Computed values

[r²SCAN] CrIrPd2 [P4/mmm]: minimum chromium–iridium bond distance d_min = 2.72 angstrom, NN Pd–Pd separation = 2.72 angstrom
[r²SCAN] BaPd5Ga2 [Immm]: per-atom electron population of the occupied Ba(5p) states = 5.9, occupied Ba 5p band center relative to the Fermi level = -13.55 eV, per-atom electron population of the occupied Pd(4d) states = 9.4, occupied Pd 4d band center relative to the Fermi level = -2.99 eV, per-atom electron population of the occupied Ga(4s) states = 1.3, occupied Ga 4s band center relative to the Fermi level = -6.70 eV
[r2SCAN+rVV10] Tl2CdUS4 [P2/m]: ΔE_f = -1.04 eV per atom
[HSE06+SOC] Ga2Te5 [I4/m]: σ_aa/τ at zero doping and T = 900 K = 0.0032 ×10¹⁸ per Ω m s, intrinsic c-axis conductivity per unit relaxation time (σ_c/τ) at T = 900 K = 0.0029 ×10¹⁸ per Ω m s
[r2SCAN+U] Y2FeIrO7 [Imma]: ρλ figure of merit along the worst transport axis = 728 ×10⁻¹⁶ Ω m², degree of spin polarization of the current = 100 %
[r2SCAN+rVV10] Cd3GeI8 [R-3m], (0001) plane strained biaxially by +0.5%: lowest ω_opt(Γ) (< 0 if imaginary) = 37.74 cm-1
[r²SCAN] GdNbO4 [I41/a], (001) surface, ending in 2 O over GdNb, from the bulk band edges: conduction band minimum below the vacuum level = 3.23 eV
[r2SCAN+rVV10] Sn2TeSe6 [C2/m]: electron band mass = 0.34 m0